DFT results

crystal; space group; method; remark; result
C2GeW; P-4m2, no. 115; SCAN; -; enthalpy of formation 0.8 eV atom⁻¹
titanium hydride; P42/mnm, no. 136; TPSS; doubtful: it includes the strain energy of another functional's geometry; relative energy (fluorite-type polymorph taken as zero) 224.2 meV per atom